We ran r2SCAN on C1 Hf1 P1 Ta1 (R3m) and found that its magnetic moment is 0.00 Bohr magnetons per atom.
We ran r2SCAN on C1 Sc2 Si2 Y2 (I4/mmm) and found that its shear elastic modulus is 70.5 GPa, its Young modulus is 169 GPa, its Poisson's ratio (μ) is 0.20, its density is 3.88 g/cm^3, its modulus of hydrostatic compression is 92.9 GPa and its universal anisotropy index A^U is 0.24.
When Au1 Y3 Zn8 (R3m) is calculated with r2SCAN, the optical absorption per unit volume of a small spherical particle in water between 400 and 700 nm is 16 μm²/μm³ and the optical absorption per unit volume of a small spherical particle in water between 700 and 1350 nm is 4.0 μm²/μm³.
When NbSe2Br2 (C2/m) is calculated with r2SCAN+SOC (remark: The undoped crystal's own electrons and holes change the coefficient by 10 μV/K or more up to 10¹⁹ per cm³ at 900 K, and the second set's often at heavier doping and lower temperature too. Those values, of which some even have their sign reversed, hang on the gap, and on giving electrons and holes the same relaxation time. r2SCAN usually makes a gap too narrow. HSE06 gives these bands a gap of 1.73 eV), the intrinsic thermopower at 600 K is -478 μV/K and the intrinsic thermopower at 900 K is -376 μV/K.
We ran r2SCAN+rVV10 with HSE06 band edges on the orthorhombic SrZrO$_{3}$(001)/cubic Y$_{3}$Al$_{5}$O$_{12}$(110) interface and found that its band offset VBM(SrZrO$_{3}$) − VBM(Y$_{3}$Al$_{5}$O$_{12}$) is 0.48 eV and its band offset CBM(SrZrO$_{3}$) − CBM(Y$_{3}$Al$_{5}$O$_{12}$) is -0.46 eV.
We ran r2SCAN on Ag5Se2F2 (C2/m) and found that its λ at the reflectance dip is 670 nm and its R at the reflectance dip is 16 %.
When KFeH4P4O14 (P-1) is calculated with r2SCAN+U+rVV10, the H–O nearest-neighbor distance is 1.01 Å, the P–O nearest-neighbor distance is 1.50 Å, the Fe–O nearest-neighbor distance is 1.99 Å and the K–O nearest-neighbor distance is 2.68 Å.
We ran MVS on Ga substituting for Ge ($\mathrm{Ga_{Ge}}$) (site 1 of 3) in Al1 Ge4 La2 Ni3 (P$\bar{4}$m2) (25% Ga substitution) and found that its electronic density of states near the Fermi level (within about 0.4 eV) is 0.455 states/eV per atom.
We ran r2SCAN on Be1 Mn1 S2 (I$\bar{4}$2d) (under 3 GPa) and found that its mean atomic volume is 16.9 A^3/atom.
When hole carriers in laurionite-type Pb(OH)I is calculated with r2SCAN+SOC, the S (300 K, doping 1e+18 cm⁻³) is 608 μV/K, the S (300 K, doping 1e+19 cm⁻³) is 411 μV/K, the S (300 K, doping 1e+20 cm⁻³) is 223 μV/K and the S (300 K, doping 1e+21 cm⁻³) is 90 μV/K.
We ran r2SCAN on LaIrZn (Pnma) and found that its 11 component of the elastic stiffness tensor in Voigt notation is 145 GPa, its 12 component of the elastic stiffness tensor in Voigt notation is 81.6 GPa, its 13 component of the elastic stiffness tensor in Voigt notation is 69.6 GPa, its 22 component of the elastic stiffness tensor in Voigt notation is 139 GPa, its 23 component of the elastic stiffness tensor in Voigt notation is 98.8 GPa and its 33 component of the elastic stiffness tensor in Voigt notation is 140 GPa.
We ran r2SCAN on Mn1 V1 (Imma) and found that its speed of sound (shear waves, polycrystal) is 4.088 km/s and its θ$_{D}$ from the mean sound velocity is 598.5 K.
When Al3 Ba1 Ge1 (I4mm) is calculated with r2SCAN, the Al–Al nearest-neighbor distance is 2.67 Å, the Al–Ge nearest-neighbor distance is 2.69 Å and the Ba–Ge nearest-neighbor distance is 3.50 Å.
We ran r2SCAN+rVV10 on monoclinic Dy2O3 (C2/m) and found that its density is 9.12 g/cm^3 and its energy above the convex hull of competing phases is 16 meV/atom. When Dy2O3 (Ia-3) is measured, the density is 8.16 g/cm³.
When Ca1 O4 (P2/m) is calculated with LDA (remark: without LO-TO splitting), the highest Γ-point phonon frequency is 1412 1/cm.
When Cs substituting for Ba ($\mathrm{Cs_{Ba}}$) in Ba1 Cr1 O4 (I4$_{1}$/amd) (substitution level 1/6) is calculated with r2SCAN, the cell parameter a is 7.948 Å, the unit-cell edge length c is 6.961 Å, the mean dopant–neighbour distance over the 8 closest atoms is 2.889 Å and the relative variation of the volume per atom is 3.149 %.
When F2 Pd1 (P2$_{1}$/c) is calculated with r2SCAN+rVV10, the hole density-of-states effective mass is 5.6 m0, the valence band effective density of states N$_{v}$ at 300 K is 3.3e+20 per cm³ and the energy spacing of the two uppermost valence bands is 0.00 eV.
When Sr3P3N7 (P2/c) (at 600 K) is calculated with r2SCAN, the median group speed of heat-carrying modes in the direction of poorest heat conduction is 2.1 km/s and the median phonon lifetime (heat-carrying modes, minimum-κ direction) is 7.8 ps.
When the 3d5/2 core orbital of niobium in Ba2 La1 Nb1 O6 (C2/m) is calculated with HSE06, the E$_{B}$ referred to the valence-band maximum (VBM) is 202.93 eV.
When the interface between W(110) and cubic perovskite-structured SrMoO$_{3}$(110) is calculated with r2SCAN+rVV10 (remark: this method failed its lab check), the interface separation energy is 2.97 J/m2, the W$_{ad}$ (capped at 2γ_metal) is 2.97 J/m2 and the angle of contact is 104 °.
We ran r2SCAN+D3(BJ) on RbO8 (P4/mmm) and found that its cell parameter a is 5.063 Å and its unit-cell edge length c is 5.408 Å.
We ran PBEsol+DMFT on Si4 Ti1 W1 (P4/nmm) and found that its largest long-lived d-shell local moment in the paramagnetic state is 0.137 Bohr magnetons, its maximum equal-time d-shell moment is 1.636 Bohr magnetons and its QP mass enhancement is 1.092.
When Pb2 S1 Se3 Zn2 (Pm) is calculated with optPBE-vdW, the mean atomic volume is 25.6 A^3/atom.
We ran r2SCAN on Ge2 Ir3 (P$\bar{3}$m1) and found that its E$_{form}$ is -0.17 eV per atom.